Calculated properties

r2SCAN+U run on Ni2WO6 (nickel tungsten oxide) (P2/c) finished: unit cell volume = 472.7 Å³, number of atoms in the cell = 36
GGA-PBE run on Li-Zn-Al compound LiZn2Al (Fm-3m) finished: unit cell volume = 241.8 Å³, number of atoms in the cell = 16
r²SCAN run on MoTc2Ga2Ge4 (I4mm) finished: unit cell volume (Z = 2) = 262.4 Å³
GGA-PBE run on LiNdAs2 (lithium neodymium arsenide) (P4/nmm) finished: unit cell volume (8 atoms) = 169.0 Å³
r2SCAN+rVV10 run on La2WO5(O2) (Pnma) finished: unit cell volume (Z = 4) = 515.6 Å³
GGA-PBEsol run on UNiC2 (uranium nickel carbide) (P4/nmm) finished: unit cell volume (8 atoms) = 86.43 Å³
r²SCAN run on Sc-Ti-Pt compound Sc2TiPt3 (Immm) finished: unit cell volume = 210.6 Å³, number of atoms in the cell = 12
r2SCAN+rVV10 run on K2UO2Br4 (C2/m) finished: unit cell volume = 504.7 Å³, number of formula units Z = 2, volume per atom = 28.04 Å³
PBE+D3(BJ) run on ZnSiN2 (R3m) finished: unit cell volume (hexagonal axes, Z = 3) = 126.2 Å³
GGA-PBEsol run on Ba2Ag4Sn3P (P-4m2) finished: unit cell volume = 247.2 Å³, number of atoms in the cell = 10, volume per atom = 24.72 Å³
r2SCAN+U run on VB2O4 (Pbcn) finished: unit cell volume = 283.6 Å³, number of formula units Z = 4
vdW-DF3-opt2 run on Zr4CuRh (P4/mmm) finished: unit cell volume (Z = 1) = 114.3 Å³